Simulation summary

r2SCAN with HSE06's shift run on GeAsSe glass (atomic ratio Ge:As:Se = 13:13:74) (remark: a learned potential made the glass) finished: refractive index n at λ = 1550 nm = 2.596